Simulation summary

Compound; Space group; System; Method; Result
BiScS2; R-3m; -; r²SCAN; "spectral position of the reflectivity minimum 740 nm; reflectance at the dip minimum 26 %"
LaSc2Zr; No. 47; -; r²SCAN; "ε″ (interband, 3 eV) 14; ε″ (interband, 5 eV) 4.4"
trigonal Ti2C; No. 166; -; LAK; "electronic DOS in a window of about ±0.2 eV centered on the Fermi energy 0.689 states/eV per atom; mean magnitude of the group velocity on the Fermi surface 2.963 10⁵ m/s; E − E(Fd-3m) 16.79 meV/atom"
Zr2MnZn6; P-3m1; -; r²SCAN; "partial DOS of Zr 4d states at E_F per eV and Zr atom 1.25; partial DOS of Mn 3d states at E_F per eV and Mn atom 0.62; partial DOS of Zn 3d states at E_F per eV and Zn atom 0.014"
CoTaTe2; P3m1; -; HSE06 with spin–orbit coupling; "Seebeck coefficient S (undoped, DOS scattering, 600 K) 524 μV K⁻¹; Seebeck coefficient S (undoped, DOS scattering, 900 K) 379 μV K⁻¹"
YMnB2; No. 62; double counting: fixed, bands: r2scan, kelvin: 600; r²SCAN+DMFT at 600 K with a fixed double counting; DMFT magnetic-ion character of the band-edge states (lesser of the two edge values, 0 if there is no gap or a broad band defines it) 0.00 %
RbBaTaSe4; No. 11; -; r²SCAN+rVV10; occupied Se 4p band center relative to the valence band maximum -1.62 eV
LaThN2; No. 166; -; r²SCAN; "ε″ (interband, 3 eV) 2.5; ε″ (interband, 5 eV) 5.4"